DFT results

| formula | symmetry | functional | volume of the conventional unit cell [Å³] | number of formula units Z | volume per atom [Å³] |
|---|---|---|---|---|---|
| Li2 Ni3 O8 Rh1 | C2/m, #12 | r2SCAN+U | 273.6 | 2 | 9.770 |